| crystal | symmetry | theory | remark | magnetic moment [μB/formula unit] |
|---|---|---|---|---|
| Dy2CuAl3 | R-3m | r²SCAN | 4f moments left out | 0.00 |
| cubic Ag1 Ba12 Pd6 | Im-3, #204 | r²SCAN | - | 2.7 |
| rhombohedral Fe4 O7 Sr1 Tl1 | R3m, #160 | r²SCAN | - | 0.00 |
| La2AlGe2 | Amm2 | r²SCAN | the magnetic order is undecided | 0.56 |
| cubic In2 O1 Sr6 | Fm-3m, #225 | r2SCAN+rVV10 | the magnetic order is undecided | 0.54 |
| rhombohedral F6 Ga1 Mo1 | R-3, #148 | r2SCAN+U | the magnetic order is undecided | 3.00 |
| monoclinic Co2 La1 Si2 | P21/c, #14 | r²SCAN | - | 0.00 |
| Cr4Ru3Pt9 | I4/mmm | GGA-PBE | - | 7.31 |
| tetragonal Ba2 K1 O7 V2 | I4mm, #107 | r²SCAN | another spin order may be lower | 0.95 |
| monoclinic C5 Hf4 Zr2 | C2/m, #12 | r²SCAN | - | 0.00 |
| monoclinic Ba3 I8 Ra5 Te8 | Cm, #8 | r2SCAN+rVV10 | - | 0.00 |
| K2CrCl6 | I4/mmm | r2SCAN+rVV10 | the magnetic order is undecided | 0.00 |
| L12 FePd3 | - | r²SCAN | - | 4.40 |
| orthorhombic Ce1 In2 Pt1 | Cmcm, #63 | GGA-PBE | - | 0.00 |
| InNbS2 | P-6m2 | optB86b-vdW | - | 0.00 |
| monoclinic Ba1 F7 Mg1 Mo1 | P21/c, #14 | r2SCAN+U | - | 0.00 |